Task: estimate the r2SCAN with HSE06's shift result for glassy Sn0.43Ga0.34Zn0.23O1.6 (remark: a learned potential made the glass).
Answer: n(633 nm) 1.996

Q: What does r2SCAN with HSE06's shift give for amorphous Si56H27C17 at 2.148 g/cm³ (remark: a learned potential made the glass; this method failed a lab check: refractive index)?
A: The n(633 nm) is 3.401.

Q: What does r2SCAN with HSE06's shift give for glassy Zn0.7Zr0.3O1.3 (remark: a learned potential made the glass)?
A: The n(633 nm) is 2.063.

Task: estimate the r2SCAN with HSE06's shift result for glassy SnZnInOx (Sn:Zn:In = 49:32:19) (remark: a learned potential made the glass).
Answer: n(633 nm) 2.077